DFT results

We ran r2SCAN+D3(BJ) on RuRh2Ga3 in P4/mmm and found that its volume of the conventional unit cell is 79.79 Å³ and its number of formula units Z is 1.
We ran PET-OMAD-S (machine-learned potential) on V5W3 in P4/mmm and found that its unit cell volume is 111.4 Å³ and its number of atoms in the cell is 8.
We ran hybrid DFT (HSE06) on beta-vanadium oxyphosphate and found that its unit-cell volume is 352.0 Å³ and its number of atoms in the cell is 28.
When HfTi2SnS8 in P3m1 is calculated with rVV10, the cell volume is 260.6 Å³ and the number of formula units Z is 1.
We ran GFN1-xTB (tight binding) on silver tetrabromomercurate (Ag2HgBr4) in Fmm2 and found that its conventional cell volume (Z = 4) is 962.2 Å³ and its volume per atom is 34.36 Å³.
We ran r2SCAN+U+rVV10 on WSiO5 in P4/n and found that its unit cell volume is 162.5 Å³, its number of formula units Z is 2 and its volume per atom is 11.61 Å³.
We ran DFT (r2SCAN) on K2NaZnB5O10 in C2/c and found that its unit-cell volume is 1964 Å³ and its number of formula units Z is 8.
When Co2IO6 in P-31c is calculated with DFT (r2SCAN), the cell volume V (Z = 2) is 186.3 Å³.
We ran PBE+D3 on NaSmP2S6 in P21/c and found that its volume of the unit cell is 846.8 Å³, its number of atoms in the cell is 40 and its volume per atom is 21.17 Å³.
When PBrCl2 in P-1 is calculated with r2SCAN+D4, the cell volume V (Z = 2) is 238.5 Å³ and the volume per atom is 29.81 Å³.
We ran MS1 on W2GaC in P63/mmc and found that its cell volume (Z = 2) is 104.9 Å³ and its volume per atom is 13.11 Å³.
When double perovskite Cs2AgInF6 in Fm-3m is calculated with DFT-PBEsol, the unit-cell volume is 730.0 Å³ and the number of atoms in the cell is 40.
We ran DFT (r2SCAN) on Pd4Tl3 in R-3 and found that its cell volume (hexagonal axes, Z = 6) is 790.6 Å³.
We ran PET-MAD-S 1.6 (machine-learned potential) on Li3LaPSb in P3m1 and found that its unit cell volume (6 atoms) is 122.4 Å³.
We ran DFT (LDA) on InSc3N4 in Pmm2 and found that its volume of the unit cell (8 atoms) is 105.8 Å³ and its volume per atom is 13.22 Å³.
When VW2P in I-42m is calculated with DFT (r2SCAN), the cell volume V (Z = 8) is 447.4 Å³ and the volume per atom is 13.98 Å³.